Within r2SCAN, Mg2FeCuGa4 [Amm2] is found to have a dNN(Fe–Ga) of 2.48 Å, a dNN(Cu–Ga) of 2.51 Å, a dNN(Mg–Cu) of 2.72 Å and a dNN(Mg–Fe) of 2.73 Å.
Within r2SCAN, RbScAs2O7 [P21/c] is found to have a dNN(As–O) of 1.65 Å, a dNN(Sc–O) of 2.04 Å and a dNN(Rb–O) of 2.89 Å.
Cs3(NH3)4F3 [I-43d] was studied in r2SCAN, where its dNN(N–H) equals 1.02 Å, its dNN(H–F) equals 1.92 Å and its dNN(Cs–F) equals 3.14 Å.
Within r2SCAN, Ca8ZnGa2 [C2/m] is found to have a dNN(Ca–Ga) of 3.05 Å and a dNN(Ca–Zn) of 3.20 Å.
HfCoIrGa [F-43m] was studied in r2SCAN, where its dNN(Co–Ga) equals 2.68 Å, its dNN(Hf–Co) equals 2.68 Å and its dNN(Hf–Ir) equals 2.68 Å.
Ca2SbSe [C2/m] was studied in r2SCAN+rVV10, where its dNN(Ca–Se) equals 2.91 Å and its dNN(Ca–Sb) equals 3.21 Å.
Within r2SCAN+rVV10, C5H5BrN2 [P21/c] is found to have a dNN(H–N) of 1.01 Å, a dNN(C–H) of 1.08 Å, a dNN(C–N) of 1.33 Å, a distance between nearest carbon atoms of 1.37 Å and a dNN(C–Br) of 1.90 Å.
Within r2SCAN, olivine-type Ca2GeO4 is found to have a dNN(Ge–O) of 1.74 Å and a dNN(Ca–O) of 2.30 Å.
KAtF2 [R-3m] was studied in r2SCAN, where its dNN(At–F) equals 2.20 Å and its dNN(K–F) equals 2.73 Å.
Within r2SCAN, Hf2Ni4ZnGa [P-3m1] is found to have a dNN(Ni–Ga) of 2.43 Å, a dNN(Ni–Zn) of 2.43 Å and a dNN(Hf–Ni) of 2.66 Å.
RaGdAuSe3 [Cmcm] was studied in r2SCAN+rVV10, where its dNN(Au–Se) equals 2.59 Å, its dNN(Gd–Se) equals 2.89 Å and its dNN(Ra–Se) equals 3.31 Å.
Within r2SCAN, Ba2Ca [Pnma] is found to have a distance between nearest calcium atoms of 4.01 Å and a dNN(Ba–Ca) of 4.09 Å.
SrPtPoO6 [P312] was studied in r2SCAN, where its dNN(Pt–O) equals 2.00 Å, its dNN(Po–O) equals 2.09 Å and its dNN(Sr–O) equals 2.52 Å.
NaLa5S8 [I-4] was studied in r2SCAN, where its dNN(La–S) equals 2.89 Å and its dNN(Na–S) equals 2.95 Å.
K2Zn(NH2)4 [P21/c] was studied in r2SCAN, where its dNN(N–H) equals 1.02 Å, its dNN(Zn–N) equals 2.03 Å and its dNN(K–N) equals 2.78 Å.
Y5Co2B6 [R-3m] was studied in r2SCAN, where its distance between nearest boron atoms equals 1.79 Å, its dNN(Co–B) equals 2.10 Å, its dNN(Y–B) equals 2.65 Å and its dNN(Y–Co) equals 2.82 Å.